Simulation summary

When AuPd<sub>4</sub>Hf<sub>9</sub>(110) surface in P4/mmm is calculated with r2SCAN, the surface energy γ is 1.92 J/m².

We ran r2SCAN on the (011) surface of La3Au4Zn4 in Immm (ending in LaZn over Au) and found that its surface energy γ is 0.93 J/m².

When Ga<sub>2</sub>Pr<sub>2</sub>Ge(130) surface in Immm is calculated with r2SCAN, the surface energy γ is 0.78 J/m².

When skutterudite iridium triphosphide(100) surface (half a layer of P termination above P and Ir) is calculated with r2SCAN, the surface energy γ is 1.63 J/m².

When HgAg<sub>3</sub>(111) surface in Pm-3m is calculated with r2SCAN, the surface energy γ is 0.75 J/m².

We ran r²SCAN+rVV10 on a (130)-oriented surface of Cs₆TaO₄ in C222₁ (remark: perhaps lowered by a distortion) and found that its surface energy γ is 0.12 J/m².

We ran r2SCAN on the (001) surface of Ca5In2N4 in Cmce (ending in In over Ca) and found that its surface energy γ is 0.86 J/m².

We ran r2SCAN on the (01-11) surface of rhombohedral PbNb2O6 in R3m and found that its surface energy γ is 0.84 J/m².

When IrCdSr<sub>3</sub>O<sub>6</sub>(11-20) surface in R-3c is calculated with r2SCAN, the surface energy γ is 0.96 J/m².

When TaCuO<sub>3</sub>(11-1) surface in C2/m is calculated with r2SCAN, the surface energy γ is 0.79 J/m².

We ran r2SCAN on Mn<sub>3</sub>Mo<sub>2</sub>Si(10-12) surface in P6<sub>3</sub>/mmc and found that its surface energy γ is 2.53 J/m².

We ran r2SCAN on CoTa<sub>2</sub>B<sub>2</sub>(112) surface in Immm and found that its surface energy γ is 3.25 J/m².

We ran r2SCAN on gadolinium orthoferrite perovskite(112) surface and found that its surface energy γ is 1.25 J/m².

When the (001) surface of rock-salt KBr in Fm-3m (19.7 Å film) is calculated with HSE06, the surface energy γ is 0.11 J/m².

We ran r2SCAN on the (01-12) surface of Ca2Mg2Al15 in R-3m and found that its surface energy γ is 0.77 J/m².

When the (111) surface of Pt2B in Cmcm is calculated with r²SCAN+rVV10, the surface energy γ is 1.72 J/m².